Within r2SCAN+rVV10, 119Sn Mössbauer spectroscopy of KTlSnTe₂ (C2/m, monoclinic) is found to have a Sn isomer shift relative to CaSnO₃ or SnO₂ of 3.34 mm/s, a Mössbauer quadrupole splitting of tin of 0.94 mm/s, a Vzz at the Sn nucleus of -10.9 ×10²¹ V/m² and a (Vxx − Vyy)/Vzz at the Sn site of 0.46.

Within HSEsol, LaIr (R3̄m, rhombohedral) (remark: without LO-TO splitting) is found to have a highest optical phonon frequency at Γ of 215 cm-1.

CuCoBrCl3 (P1) was studied in r2SCAN+U+rVV10, where its energy above the convex hull equals 96 meV per atom and its ρ_calc equals 3.41 g/cm^3.

melt-quenched amorphous Ge₀.₂₈As₀.₂₁Se₀.₅₁ was studied in r2SCAN+rVV10 (remark: a learned potential made the glass), where its density d equals 4.47 g/cm^3.

Within HSE06 + SOC, rock-salt TiC is found to have a carrier concentration n = p in the undoped material at 300 K of 1.9e+21 cm⁻³, a carrier concentration n = p in the undoped material at 600 K of 1.9e+21 cm⁻³ and a carrier concentration n = p in the undoped material at 900 K of 1.9e+21 cm⁻³.

U₂Ir₂Sn (P4/mbm, tetragonal) was studied in PET-OMat-S (machine-learned potential), where its formation enthalpy equals -0.54 eV per atom.

Within r2SCAN with independent particles and r2SCANh's gap, Sc2MoO6 (P321) (gap: own, wavelength: 589, thickness: 500) is found to have a spread in the absorption edge across light polarizations of 0.04 eV, an optical absorption coefficient α at 589 nm of 0.00 per μm, a photovoltaic efficiency limit for an absorber thickness of 500 nm of 0.6 %, an electronic contribution to the relative permittivity at the independent-particle level of 5.40 and a constringence of 14.4.

La₂FeCrO₆ (P2₁/c, monoclinic) was studied in r2SCAN+U, where its bulk modulus B0 equals 180 GPa.

CaCr₂Se₄ (P2/m, monoclinic) was studied in HSE06, where its high-frequency relative permittivity equals 7.98, its optical index n equals 2.83, its birefringence Δn equals 0.590, its reflectance R (hν < Eg) equals 0.228 and its electronic polarizability equals 26.8 Å³ per formula unit.

Tantalum on the zirconium site in ZrPd₄Al₃ (R3̄m, rhombohedral) (site fraction 1/4) was studied in HSE06, where its density of states N(E) averaged over approximately EF ± 0.4 eV equals 0.380 states/eV per atom.

Ba₂AgGe (P2₁/m, monoclinic) was studied in r²SCAN, where its N_5d(EF) of Ba in states/(eV·Ba atom) equals 0.68, its N_4d(EF) of Ag in states/(eV·Ag atom) equals 0.048, its N_4s(EF) of Ge in states/(eV·Ge atom) equals 0.037 and its N_4p(EF) of Ge in states/(eV·Ge atom) equals 0.72.

Within r²SCAN, K2HAsO4·6H2O (Cc) is found to have a largest linear electro-optic coefficient of 2.13 pm/V, a maximum electro-optic figure of merit n³r of 6.74 pm/V and a maximum electro-optic figure of merit n³r/ε (ε along the field) of 1.27 pm/V.